DFT results

Mg2GeO4 [Fd-3m]
functional: AMSET without the carriers' screening of phonons (r²SCAN's bands fitted to HSE06's, with spin-orbit coupling)
ratio of POP to total scattering rate for holes in the pristine crystal at T = 300 K: 84 %
p-type power factor anisotropy at 300 K (AMSET, best-axis peak over worst-axis value at the same doping): 1.0
maximum p-type power factor along the best axis at 300 K from AMSET: 10.2 μW/(cm K²)
AMSET electrical conductivity at 300 K for a hole concentration of 10¹⁹ cm⁻³: 9 S/cm
hole mobility at p = 10¹⁹ cm⁻³ and 300 K (AMSET): 6 cm²/Vs